{"formula": "Tl₂Mn₂VSe₄", "sg": "C2/m, No. 12", "xc": "DFT (r2SCAN)", "electron effective mass m_n* (density of states) [m₀]": 1.5, "effective density of states in the conduction band at 300 K [per cm³]": 4.7e+19, "energy separation to the next conduction band of the same spin [eV]": 0.07, "effective mass of holes [m₀]": 4.7, "density of states effective mass of holes [m₀]": 5.6, "effective valence band density of states (300 K) [per cm³]": 3.4e+20}
{"formula": "Sn(NH₂)₂F₂", "sg": "C2/m, No. 12", "xc": "r2SCAN+rVV10", "electron effective mass m_n* (density of states) [m₀]": 0.43, "effective density of states in the conduction band at 300 K [per cm³]": 7e+18, "energy offset of the second conduction band from the first [eV]": 2.81, "effective mass of holes [m₀]": 1.1, "density of states effective mass of holes [m₀]": 4.7, "effective valence band density of states (300 K) [per cm³]": 2.6e+20}
{"formula": "Eu₂Mn(BO₃)₂", "sg": "C2/m, No. 12", "xc": "r2SCAN+U", "electron effective mass m_n* (density of states) [m₀]": 0.52, "effective density of states in the conduction band at 300 K [per cm³]": 9.4e+18, "energy separation to the next conduction band of the same spin [eV]": 0.87, "exchange splitting between the conduction band minima of the two spin channels [eV]": 0.62, "effective mass of holes [m₀]": 12, "density of states effective mass of holes [m₀]": 13}
{"formula": "NaTl₃W₂O₈", "sg": "P3̄m1, No. 164", "xc": "DFT (r2SCAN)", "electron effective mass m_n* (density of states) [m₀]": 1.7, "effective density of states in the conduction band at 300 K [per cm³]": 5.5e+19, "energy offset of the second conduction band from the first [eV]": 0.58, "effective mass of holes [m₀]": 1.1, "density of states effective mass of holes [m₀]": 1.3, "effective valence band density of states (300 K) [per cm³]": 3.6e+19}